We ran DFT-r2SCAN on ZrTi3Sb4 (zirconium titanium antimonide) [R3, no. 146] and found that its optical reflectivity R at 450 nm is 45 %, its optical reflectivity R at 550 nm is 46 %, its optical reflectivity R at 633 nm is 48 % and its optical reflectivity R at 650 nm is 49 %.
When Hf2Ni3Au [P4mm] is calculated with DFT-r2SCAN, the optical reflectivity R at 450 nm is 46 %, the optical reflectivity R at 550 nm is 40 %, the optical reflectivity R at 633 nm is 40 % and the optical reflectivity R at 650 nm is 40 %.
When intermetallic RhCuIn2 [P4/mmm, no. 123] is calculated with DFT-r2SCAN, the optical reflectivity R at 450 nm is 44 %, the optical reflectivity R at 550 nm is 42 %, the optical reflectivity R at 633 nm is 43 % and the optical reflectivity R at 650 nm is 43 %.
When Mg2Ag7 [Cmcm] is calculated with DFT-r2SCAN, the optical reflectivity R at 450 nm is 83 %, the optical reflectivity R at 550 nm is 91 %, the optical reflectivity R at 633 nm is 91 % and the optical reflectivity R at 650 nm is 91 %.
We ran r2SCAN+rVV10 on NbPd3Se4 (niobium palladium selenide) [P-43m, no. 215] and found that its optical reflectivity R at 450 nm is 32 %, its optical reflectivity R at 550 nm is 25 %, its optical reflectivity R at 633 nm is 18 % and its optical reflectivity R at 650 nm is 17 %.
When Th2RuSe [R-3m] is calculated with r2SCAN+rVV10, the optical reflectivity R at 450 nm is 39 %, the optical reflectivity R at 550 nm is 45 %, the optical reflectivity R at 633 nm is 47 % and the optical reflectivity R at 650 nm is 47 %.
We ran DFT-r2SCAN on intermetallic La3Al4Sn2 [C2/m, no. 12] and found that its optical reflectivity R at 450 nm is 46 %, its optical reflectivity R at 550 nm is 46 %, its optical reflectivity R at 633 nm is 51 % and its optical reflectivity R at 650 nm is 52 %.
When YAgGa3 [I-4m2] is calculated with DFT-r2SCAN, the optical reflectivity R at 450 nm is 55 %, the optical reflectivity R at 550 nm is 53 %, the optical reflectivity R at 633 nm is 54 % and the optical reflectivity R at 650 nm is 55 %.
We ran DFT-r2SCAN on intermetallic ZrTiNb14 [Cmmm, no. 65] and found that its optical reflectivity R at 450 nm is 54 %, its optical reflectivity R at 550 nm is 53 %, its optical reflectivity R at 633 nm is 57 % and its optical reflectivity R at 650 nm is 58 %.
When intermetallic EuAuCd [Pnma, no. 62] is calculated with DFT-r2SCAN, the optical reflectivity R at 450 nm is 53 %, the optical reflectivity R at 550 nm is 57 %, the optical reflectivity R at 633 nm is 60 % and the optical reflectivity R at 650 nm is 62 %.
We ran DFT-r2SCAN on intermetallic CaCuSn3 [Cmmm, no. 65] and found that its optical reflectivity R at 450 nm is 58 %, its optical reflectivity R at 550 nm is 60 %, its optical reflectivity R at 633 nm is 62 % and its optical reflectivity R at 650 nm is 62 %.
When intermetallic ScMnRh2 [Fm-3m, no. 225] is calculated with DFT-r2SCAN, the optical reflectivity R at 450 nm is 46 %, the optical reflectivity R at 550 nm is 53 %, the optical reflectivity R at 633 nm is 60 % and the optical reflectivity R at 650 nm is 61 %.
When intermetallic Ca4ZnIn [C2/c, no. 15] is calculated with DFT-r2SCAN, the optical reflectivity R at 450 nm is 55 %, the optical reflectivity R at 550 nm is 68 %, the optical reflectivity R at 633 nm is 70 % and the optical reflectivity R at 650 nm is 70 %.
When NaCu4S4 [P-3m1] is calculated with DFT-r2SCAN, the optical reflectivity R at 450 nm is 27 %, the optical reflectivity R at 550 nm is 20 %, the optical reflectivity R at 633 nm is 13 % and the optical reflectivity R at 650 nm is 12 %.
We ran DFT-r2SCAN on intermetallic La2ZnAl [Fm-3m, no. 225] and found that its optical reflectivity R at 450 nm is 64 %, its optical reflectivity R at 550 nm is 60 %, its optical reflectivity R at 633 nm is 58 % and its optical reflectivity R at 650 nm is 58 %.
When TiCoAs (titanium cobalt arsenide) [Pnma, no. 62] is calculated with DFT-r2SCAN, the optical reflectivity R at 450 nm is 50 %, the optical reflectivity R at 550 nm is 55 %, the optical reflectivity R at 633 nm is 52 % and the optical reflectivity R at 650 nm is 53 %.
We ran DFT-r2SCAN on intermetallic La2CoCuZn [P21/m, no. 11] and found that its optical reflectivity R at 450 nm is 57 %, its optical reflectivity R at 550 nm is 62 %, its optical reflectivity R at 633 nm is 61 % and its optical reflectivity R at 650 nm is 61 %.
When intermetallic SrCaPd2Ga2 [P-3m1, no. 164] is calculated with DFT-r2SCAN, the optical reflectivity R at 450 nm is 62 %, the optical reflectivity R at 550 nm is 65 %, the optical reflectivity R at 633 nm is 65 % and the optical reflectivity R at 650 nm is 67 %.
When intermetallic Ca2IrCu [Amm2, no. 38] is calculated with DFT-r2SCAN, the optical reflectivity R at 450 nm is 44 %, the optical reflectivity R at 550 nm is 50 %, the optical reflectivity R at 633 nm is 53 % and the optical reflectivity R at 650 nm is 52 %.
We ran DFT-r2SCAN on intermetallic RhZn13 [C2/m, no. 12] and found that its optical reflectivity R at 450 nm is 69 %, its optical reflectivity R at 550 nm is 68 %, its optical reflectivity R at 633 nm is 66 % and its optical reflectivity R at 650 nm is 66 %.
We ran DFT-r2SCAN on MnCo3 [P-6m2] and found that its optical reflectivity R at 450 nm is 59 %, its optical reflectivity R at 550 nm is 63 %, its optical reflectivity R at 633 nm is 63 % and its optical reflectivity R at 650 nm is 64 %.
We ran DFT-r2SCAN on intermetallic Pd3ZnIn2 [P4/mmm, no. 123] and found that its optical reflectivity R at 450 nm is 39 %, its optical reflectivity R at 550 nm is 42 %, its optical reflectivity R at 633 nm is 74 % and its optical reflectivity R at 650 nm is 78 %.
We ran DFT-r2SCAN on intermetallic Pd5AuGa6 [Cmmm, no. 65] and found that its optical reflectivity R at 450 nm is 52 %, its optical reflectivity R at 550 nm is 60 %, its optical reflectivity R at 633 nm is 63 % and its optical reflectivity R at 650 nm is 64 %.
We ran DFT-r2SCAN on intermetallic Sr12Cu6In [Im-3, no. 204] and found that its optical reflectivity R at 450 nm is 47 %, its optical reflectivity R at 550 nm is 59 %, its optical reflectivity R at 633 nm is 57 % and its optical reflectivity R at 650 nm is 54 %.
We ran DFT-r2SCAN on La2MgGaN [P4/mmm] and found that its optical reflectivity R at 450 nm is 47 %, its optical reflectivity R at 550 nm is 49 %, its optical reflectivity R at 633 nm is 54 % and its optical reflectivity R at 650 nm is 55 %.
When intermetallic BaFeZnGa2 [P4/mmm, no. 123] is calculated with DFT-r2SCAN, the optical reflectivity R at 450 nm is 53 %, the optical reflectivity R at 550 nm is 49 %, the optical reflectivity R at 633 nm is 53 % and the optical reflectivity R at 650 nm is 53 %.
When Ba4PbTeBr2 [P2/m] is calculated with r2SCAN+rVV10, the optical reflectivity R at 450 nm is 19 %, the optical reflectivity R at 550 nm is 21 %, the optical reflectivity R at 633 nm is 23 % and the optical reflectivity R at 650 nm is 23 %.
When NiPtAu [I4mm] is calculated with DFT-r2SCAN, the optical reflectivity R at 450 nm is 64 %, the optical reflectivity R at 550 nm is 65 %, the optical reflectivity R at 633 nm is 68 % and the optical reflectivity R at 650 nm is 68 %.
When Ba3AuN (barium gold nitride) [P21/m, no. 11] is calculated with r2SCAN+rVV10, the optical reflectivity R at 450 nm is 29 %, the optical reflectivity R at 550 nm is 35 %, the optical reflectivity R at 633 nm is 32 % and the optical reflectivity R at 650 nm is 32 %.
When YSc4Se5 (yttrium scandium selenide) [Immm, no. 71] is calculated with DFT-r2SCAN, the optical reflectivity R at 450 nm is 8 %, the optical reflectivity R at 550 nm is 40 %, the optical reflectivity R at 633 nm is 62 % and the optical reflectivity R at 650 nm is 64 %.
We ran r2SCAN+rVV10 on Ba2Ag3InSb4 [P-4m2] and found that its optical reflectivity R at 450 nm is 48 %, its optical reflectivity R at 550 nm is 44 %, its optical reflectivity R at 633 nm is 42 % and its optical reflectivity R at 650 nm is 42 %.
We ran DFT-r2SCAN on TaVMoRu [P4mm] and found that its optical reflectivity R at 450 nm is 59 %, its optical reflectivity R at 550 nm is 61 %, its optical reflectivity R at 633 nm is 63 % and its optical reflectivity R at 650 nm is 64 %.